Simulation summary

Within r²SCAN, Sc3YSb3Te [#38] is found to have a unit cell volume of 426.1 Å³ and a number of atoms in the cell of 16.

rocksalt BaTe was studied in PET-OMat-S (machine-learned potential), where its unit cell volume equals 356.5 Å³ and its number of formula units Z equals 4.

Within vdW-DF2, Heusler YAu2In [Fm-3m] is found to have a unit cell volume of 382.7 Å³ and a number of formula units Z of 4.

CuBiO2 [#194] was studied in SevenNet-l3i5+D3(BJ) (machine-learned potential), where its unit cell volume (8 atoms) equals 137.3 Å³ and its volume per atom equals 17.16 Å³.

Cu2PdSi [#119] was studied in r²SCAN, where its unit cell volume (8 atoms) equals 100.2 Å³.

Within DFT-LDA, BaSrPbRuO6 [F-43m] (remark: not the ground state) is found to have a unit cell volume (40 atoms) of 554.2 Å³.

SbNO [#9] was studied in GGA-PBEsol, where its unit cell volume (12 atoms) equals 242.0 Å³ and its volume per atom equals 20.17 Å³.

Within r²SCAN, Ti2HfN2 [#71] is found to have a unit cell volume of 123.0 Å³ and a number of atoms in the cell of 10.

Within r2SCAN+rVV10, Ga2TeSe2 [#9] is found to have a unit cell volume (Z = 4) of 533.4 Å³.

Zn2Mg5O7 [#12] was studied in r²SCAN, where its unit cell volume equals 263.7 Å³ and its number of atoms in the cell equals 28.

Within GGA-PBEsol, rhombohedral BiBa2SbO6 is found to have a unit cell volume (hexagonal axes, Z = 3) of 466.5 Å³.

SnBa3O [#176] was studied in HSE, where its unit cell volume (10 atoms) equals 332.1 Å³.

GdB2 [C2/m] was studied in r²SCAN, where its unit cell volume equals 155.9 Å³, its number of formula units Z equals 4 and its volume per atom equals 12.99 Å³.

C4H6Cl10Ge4 [#2] was studied in HSE06+D3, where its unit cell volume (Z = 1) equals 497.5 Å³ and its volume per atom equals 20.73 Å³.

Within r2SCAN+rVV10, SnCsCl3 [#161] is found to have a unit cell volume (hexagonal axes, 30 atoms) of 1007 Å³ and a volume per atom of 33.58 Å³.

Within r2SCAN+rVV10, RhIn31Sb32 [Cm] is found to have a unit cell volume of 4399 Å³ and a number of atoms in the cell of 128.

Within r2SCAN+D3(BJ), HfS2 [#187] is found to have a unit cell volume of 204.4 Å³ and a number of atoms in the cell of 9.

Within GGA-PBE, Na2EuHg2 [P-3m1] is found to have a unit cell volume of 160.6 Å³ and a number of atoms in the cell of 5.

Within GGA-PBEsol, Ni7Fe6V [#123] is found to have a unit cell volume of 151.7 Å³ and a number of atoms in the cell of 14.

NbAsP [#12] was studied in SevenNet-0 (machine-learned potential), where its unit cell volume equals 209.1 Å³, its number of atoms in the cell equals 12 and its volume per atom equals 17.42 Å³.

Within HSE, Ga6In2AsPSb6 [#44] is found to have a unit cell volume of 908.3 Å³ and a number of atoms in the cell of 32.

Within r²SCAN, ScHf3N4 [Pm-3m] is found to have a unit cell volume (Z = 1) of 91.76 Å³.

TeSe2O6 [#14] was studied in r²SCAN, where its unit cell volume (18 atoms) equals 294.7 Å³.

Within PET-OMat-S (machine-learned potential), ZnPd2RuSc4 [#166] is found to have a unit cell volume (hexagonal axes) of 429.8 Å³ and a number of formula units Z of 3.

SnZnSr [#194] was studied in GGA-PBE, where its unit cell volume (Z = 2) equals 172.3 Å³.

Within r²SCAN, RuFeSc2 [#139] is found to have a unit cell volume of 135.0 Å³ and a number of formula units Z of 2.

TaRuO4 [#109] was studied in GGA-PBEsol (remark: doubtful), where its unit cell volume equals 264.8 Å³ and its number of formula units Z equals 4.

ZrO2 [#60] was studied in r²SCAN, where its unit cell volume (12 atoms) equals 149.3 Å³ and its volume per atom equals 12.44 Å³.

SrMgAuSi2 [I-4m2] was studied in DFT-LDA, where its unit cell volume equals 194.8 Å³ and its number of formula units Z equals 2.

Within r²SCAN, cubic InN is found to have a unit cell volume (8 atoms) of 125.4 Å³.

Within rev-vdW-DF2, TaHg3F6 [#162] is found to have a unit cell volume (10 atoms) of 173.5 Å³.

Within r2SCAN+rVV10, In2CuGeO6 [#15] is found to have a unit cell volume (40 atoms) of 490.0 Å³.